* C7H5IO2 (P21): r2SCAN+D3(BJ) conventional cell volume 350.8 Å³, number of formula units Z 2, volume per atom 11.69 Å³
* BaCu2O2 (I41/amd): LDA+U unit cell volume (Z = 4) 311.4 Å³